DFT results

Compound; Symmetry; Theory; Imaginary part of the interband dielectric function at 3 eV; Imaginary part of the interband dielectric function at 5 eV
Au1 In5 Rh6; Cmmm; r2SCAN; 10; 8.0